Simulation summary

Formula	Symmetry	System	Functional	Remark	Seebeck coefficient at 900 K (doping 1e+18 per cm³) [μV/K]	Seebeck coefficient at 900 K (doping 1e+19 per cm³) [μV/K]	Seebeck coefficient at 900 K (doping 1e+20 per cm³) [μV/K]	Seebeck coefficient at 900 K (doping 1e+21 per cm³) [μV/K]
rock salt BaTe	-	electrons	HSE06 + spin-orbit coupling	-	-628	-430	-238	-83
SrAl₂P₂O₈F₂	P2₁2₁2₁	holes	r²SCAN + spin-orbit coupling	The holes are so heavy that they may hop rather than move in bands, which the calculation assumes	839	641	442	244